According to DFT-r2SCAN, ZrSn₃Si₄S₂O₁₄ in Pm has a cell volume V (Z = 1) of 305.4 Å³ and a volume per atom of 12.72 Å³.
According to DFT-PBEsol, KO in P63/mmc has a cell volume V of 140.9 Å³ and a number of atoms in the cell of 8.
According to DFT-r2SCAN, Na2HgCd in F-43m has a cell volume V (16 atoms) of 375.5 Å³.
According to sX-LDA, S (sulfur) in I4/mmm has a cell volume V of 84.07 Å³ and a number of atoms in the cell of 4.